Calculated properties

r2SCAN with HSE06 band edges gives Li on Mg's site in brannerite-type MgV2O6 (space group C2/m) (in the growth that favours it most) a defect formation energy E^f for a mid-gap Fermi level of 0.87 eV.
GW (G₀W₀@HSE06) gives orthorhombic I3Rb2Tl (space group Immm) ((001)-plane biaxial strain: -0.75%) a calculated lowest direct bandgap of 5.529 eV.
r2SCAN+rVV10 gives tetragonal HgI2 (mercuric iodide) (space group I4_1/amd) a mean Bader charge on mercury atoms of 0.44 e and a mean Bader charge on iodine atoms of -0.22 e.
r²SCAN gives Mg7In2Al2 (space group C2/m) a product of resistivity and electron mean free path along the least favourable axis of 14.9 ×10⁻¹⁶ Ω m².
r2SCAN+U shifted to the HSE06 gap predicts that LiSrCoF6 (space group P21/c) has a zero-frequency electronic refractive index of 1.50, an optical permittivity ε_opt of 2.26, a real refractive index (589 nm) of 1.52, a double refraction at long wavelengths of 0.025, a birefringence at a wavelength of 589 nm of 0.027 and an Abbe no. of 40.
r²SCAN predicts that tetragonal GaIn6Mg (space group P4/mmm) has a product of resistivity and electron mean free path along the least favourable axis of 11.4 ×10⁻¹⁶ Ω m².
r²SCAN gives tetragonal Au2Ca5Ga (space group I4/mcm) a colour parameter L* of 84, an a* (CIELAB colour) of -1, a CIELAB yellow-blue coordinate b* of -2 and a metric chroma C*_ab of 2.
r²SCAN predicts that cubic SiO2 (silica) (space group I-43m) has a shear modulus G of 24.1 GPa, a Young's modulus E of 51.3 GPa, a Poisson's ratio of 0.06, a density ρ of 1.77 g cm⁻³, an inverse volume compressibility of 19.6 GPa and a universal anisotropy index (5G_V/G_R + K_V/K_R − 6) of 0.25. Experiment gives SiO2 (amorphous) a shear modulus of 32 GPa (293 K) and a Poisson's ratio of 0.17. Experiment gives SiO2 (amorphous, fused quartz fiber) a density of 2.2 g/cm³. Experiment gives SiO2 (amorphous, fused silica) a bulk modulus of 38 GPa. Experiment gives SiO2 (amorphous, vitreous) a Young's modulus of 73 GPa (298 K).
HSE gives monoclinic RbZnPO4 (rubidium zinc phosphate) (space group P2_1) an optical permittivity ε_opt of 2.46, a real part of the refractive index of 1.57, a birefringence magnitude of 0.017, a sub-bandgap reflectance of 0.049 and an electronic polarizability volume of 8.35 Å³ per formula unit.
RS-DDH gives orthorhombic ordered TlI0.5Cl0.5 (space group Amm2) ((001)-plane biaxial strain: -1%) a calculated lowest direct bandgap of 2.605 eV.
r2SCAN+U shifted to the HSE06 gap predicts that trigonal F9K3Mg2V (space group P-3m1) has a direct absorption edge (α = 1 μm⁻¹) of 7.38 eV, a calculated absorption edge offset above E_g of 3.29 eV, a direct absorption edge (α = 10 μm⁻¹) of 9.50 eV, a direct-transition absorption coefficient α(589 nm) of 0.00 per μm and a limiting efficiency of a 0.5-micrometre-thick solar cell based on the direct absorption spectrum of 0.0 %.
r²SCAN predicts that monoclinic Cs2GaO10P3 (space group P2_1/c) has a distance to the convex hull of 0.0 meV per atom, a cohesive energy E_c of 5.10 eV/atom and a density ρ of 3.67 g cm⁻³.
r²SCAN gives Hf4RuRh3 (space group P4/mmm) a product of resistivity and electron mean free path along the least favourable axis of 8.45 ×10⁻¹⁶ Ω m².
CHGNet 0.3.0 (machine-learned potential) predicts that tetragonal Ga5OsU (space group P4/mmm) ((100)-plane biaxial strain: +1%) has an energy difference ΔE with respect to the unstrained lattice of 0.475 meV per atom and a mean in-plane stress σ_∥ (positive = tensile) of 0.526 GPa.
GGA-PBEsol predicts that tetragonal Co2MnNi9 (space group P4/mmm) has an a of 3.475 Å, a unit-cell parameter c of 10.50 Å, a density ρ of 9.184 g cm⁻³ and a mean nearest-neighbor separation of 2.448 Å.
r2SCAN+U gives Zn2FeCr3O8 (space group R-3m) a distance to the convex hull of 1 meV per atom and a density ρ of 5.35 g cm⁻³.
r2SCAN with HSE06 band edges predicts that In on Si's site in β-MoSi2 (space group P6222) (in the growth that favours it most) has a defect formation energy ΔH_D,q (q = 0, E_F = E_V) of 1.52 eV and a defect formation energy ΔH_D,q (q = -1, E_F = E_V) of 1.53 eV.
r²SCAN predicts that tetragonal In3TaZr4 (space group I4/mmm) has a shear modulus G of 37.5 GPa, a Young's modulus E of 101 GPa, a Poisson's ratio of 0.35, a density ρ of 8.58 g cm⁻³, an inverse volume compressibility of 112 GPa and a universal anisotropy index (5G_V/G_R + K_V/K_R − 6) of 7.5.
HSE predicts that S_O in triclinic C12H10Dy2O16 (space group P-1) (on the 2i (0.19, 0.44, 0.43) site) (remark: 4f levels left out) has an ε(+/2+) − E_v of 0.28 eV, an E_c − ε(+/2+) of 4.43 eV, an ε(0/+) − E_v of 0.87 eV, an E_c − ε(0/+) of 3.84 eV, an ε(-/0) − E_v of 4.25 eV and an E_c − ε(-/0) of 0.47 eV.
r²SCAN gives monoclinic ordered Cs0.5K0.5HS (space group Pm) a lowest zone-centre optic mode frequency (negative when imaginary) of 32.24 cm⁻¹, a one-third of the trace of the high-frequency dielectric tensor of 2.690 and a directionally averaged long-wavelength refractive index of 1.640.
HSE gives interstitial O next to interstitial O in β-Ga2O3 (space group C2/m) an association energy (Fermi level at the host's own trapped hole's level, isolated defects minus complex) of 0.01 eV, an association energy (E_F at midgap, isolated defects minus complex) of 0.25 eV and an association energy (neutral pair from neutral constituents, isolated defects minus complex) of 0.25 eV.
r²SCAN predicts that hexagonal As2Ho2Ni (space group P6_3/mmc) has a mean Bader charge on holmium atoms of 1.70 e, a mean Bader charge on nickel atoms of -0.44 e and a mean Bader charge on arsenic atoms of -1.48 e.
r2SCAN+D3(BJ) predicts that Ga6Al2Se5S3 (space group P3m1) has a m_h* (harmonic average over directions) of 0.580 m_e.
PET-MAD-S 1.6 (machine-learned potential) predicts that BeAg2I4 (space group I-42m) has a Voigt–Reuss–Hill shear modulus of 4.61 GPa, a VRH Young's modulus of 12.51 GPa, a c11 of 16.40 GPa, a c12 of 11.53 GPa, a c13 of 16.75 GPa and a c33 of 26.24 GPa.
r2SCAN+rVV10 predicts that orthorhombic BaMnSe3Sr (space group Pnma) has an average QTAIM atomic volume of Ba of 26.7 Å3, an average QTAIM atomic volume of Sr of 20.0 Å3, an average QTAIM atomic volume of Mn of 14.4 Å3 and an average QTAIM atomic volume of Se of 36.4 Å3.
r²SCAN gives Ru2As3P (space group Pm) a stiffness coefficient c44 of 83.5 GPa, a stiffness coefficient c55 of 154 GPa, a stiffness coefficient c66 of 156 GPa, a stiffness coefficient c15 of -2.6 GPa, a stiffness coefficient c25 of -1.5 GPa and a stiffness coefficient c35 of -5.7 GPa.
r²SCAN gives β-aluminum titanate (space group Cmcm) a dE_g/dT due to thermal expansion at room temperature of 0.04 meV/K, a thermal-expansion term of the zero-point band-gap renormalisation of -1 meV and a thermal expansion (TE) correction to the static-lattice bandgap at room temperature of 8 meV.
r²SCAN predicts that Cs2LiAl3F12 (space group R-3m) has a Cs 5p electron count per atom (filled states) of 5.9, a band center ε_5p − E_VBM of occupied Cs states of -4.22 eV, an Al 3p electron count per atom (filled states) of 0.5, a band center ε_3p − E_VBM of occupied Al states of -3.63 eV, a F 2p electron count per atom (filled states) of 5.7 and a band center ε_2p − E_VBM of occupied F states of -1.78 eV.
r²SCAN gives HfTa3Co2 (space group Fmm2) a mean Bader charge on hafnium atoms of 1.23 e, a mean Bader charge on tantalum atoms of 0.50 e and a mean Bader charge on cobalt atoms of -1.37 e.
r2SCAN shifted to the HSE06 gap predicts that monoclinic Cr5KS8 (space group C2/m) has a calculated absorption edge offset above E_g of 0.35 eV, a direct absorption edge (α = 10 μm⁻¹) of 2.54 eV, a direct-transition absorption coefficient α(589 nm) of 0.00 per μm and a limiting efficiency of a 0.5-micrometre-thick solar cell based on the direct absorption spectrum of 14.7 %.
r²SCAN predicts that cubic W2Zr (space group Fd-3m) has an unscreened free-carrier plasma energy ħω_p of 4.57 eV, a lowest bulk plasmon energy of 10.54 eV, a solar absorptance of an opaque sample of 41 %, a visible transmittance T_vis at a film thickness of 10 nm of 12 % and an average imaginary part of the interband relative permittivity (800–2500 nm) of 28.
r2SCAN+rVV10 predicts that rhombohedral GdS2Tl (space group R-3m) has a B/G of 1.78, a longitudinal sound velocity of 3.65 km/s, a transverse wave speed c_T of 2.07 km/s, a v_m of 2.30 km/s, a Debye temp. of 230 K and a κ_L,min of 0.49 W/(m K).